Calculated properties

crystal & symmetry & system & theory & remark & result \\
\hline
SrCaSi(001) with a Ta2N(10-10) overlayer & - & - & r²SCAN+rVV10 with HSE06 band edges & this method failed a lab check: a barrier's change between two metals on one substrate & electron barrier 0.58 eV; hole barrier 0.26 eV \\
monoclinic K2LuGaO4 & P2/m & in the unit cell of K2LuInO4 & HSE06 & - & theoretical band gap 3.65 eV \\
tetragonal Mo3Si4 & I4/mmm & - & PBEsol & - & density 7.00 g/cm³; energy above competing phases 26 meV/atom; states at Fermi level 0.24 per eV per atom \\
filled skutterudite NpFe4P12 & - & - & r²SCAN & - & volume 13.7 Å³ per atom \\
monoclinic Ca3Au2Sb2 & C2/m & - & r²SCAN+rVV10 & - & theoretical band gap 0.00 eV \\
cubic Sr2HfRuO6 & Fm-3m & - & r²SCAN & - & colour CIELAB (L*) 43; colour CIELAB (a*) -1; colour CIELAB (b*) -10; colour CIELAB (C*) 10 \\
PdGa2 & Cmce & - & r²SCAN & - & states at the Fermi level per eV per atom of its element (Pd 4d) 0.16; states at the Fermi level per eV per atom of its element (Ga 4s) 0.067; states at the Fermi level per eV per atom of its element (Ga 4p) 0.29 \\
tetragonal K2Li2Zn3S5 & I-4 & (001) surface & r²SCAN & - & surface ionization energy 3.68 eV \\
monoclinic C4H6CuN6Na2O4 & P2/c & - & r²SCAN+rVV10 & - & elastic constant (C11) 61.7 GPa; elastic constant (C12) 16.6 GPa; elastic constant (C13) 11.8 GPa; elastic constant (C22) 48.6 GPa; elastic constant (C23) 9.3 GPa; elastic constant (C33) 38.7 GPa \\
orthorhombic BaMg5In7 & Imm2 & - & r²SCAN & - & reflectance (450 nm) 78 %; reflectance (550 nm) 75 %; reflectance (633 nm) 73 %; reflectance (650 nm) 72 % \\
Ag8GeTe6 & P1 & - & r²SCAN+rVV10 & - & field gradient Vzz (Ge) -1.58 ×10²¹ V/m²; field gradient's asymmetry (Ge) 0.50; quadrupole coupling size (Ge) 7.49 MHz; highest NQR line (Ge) 1.22 MHz \\
rhombohedral InGa4P2Sb3 & R3m & pressure: 2 GPa & PBEsol & - & density of states within about 0.2 eV of the Fermi level 0.031 states/eV per atom \\